Computed values

According to r2SCAN+rVV10, BaMgAgBi2 (space group I-4m2) has a ρλ along the worst axis of 34.1 ×10⁻¹⁶ Ω m².

According to r2SCAN+rVV10, a tetragonal AlInAs2(001) [zincblende (100)]/cubic ZnSe(100) stack, fit 2 has a shortest interfacial contact distance of 2.39 Å.

According to HSE, the Mg-Zr-Ti compound MgZr3Ti2 (space group P4/mmm, No. 123) has a calculated electronic band gap of 0.00 eV.

According to r2SCAN with HSE06 band edges, largely disordered LuNb on amorphous Al2O3 with 4.5 O/nm² between them (remark: a learned potential made the glass; doubtful) has a Schottky barrier to the valence band of 5.22 eV.

According to HSE06 + spin-orbit coupling, conduction electrons in spinel MgRh2O4 has a Seebeck coefficient at 600 K and a carrier concentration of 1e+18 cm⁻³ of -679 μV/K, a Seebeck coefficient at 600 K and a carrier concentration of 1e+19 cm⁻³ of -481 μV/K, a Seebeck coefficient at 600 K and a carrier concentration of 1e+20 cm⁻³ of -286 μV/K and a Seebeck coefficient at 600 K and a carrier concentration of 1e+21 cm⁻³ of -116 μV/K.

At the r2SCAN+D3(BJ)-ATM level, Sc_{Zn} in pyrite-type ZnO2 (on 1 of 16 sublattice sites) shows a total spin magnetic moment of the cell of 1 Bohr magnetons and a largest atomic spin magnetic moment of 0.109 Bohr magnetons.

At the GGA-PBEsol level, the cadmium mercury sulfide Cd7HgS8 (space group P3m1, No. 156) shows an average volume per atom of 24.8 Å³ per atom.

According to HSE, the Ti-Nb compound TiNb4 (space group C2/m, No. 12) has a lowest Γ-point phonon frequency excluding acoustic modes (imaginary reported as negative) of 76.73 cm-1.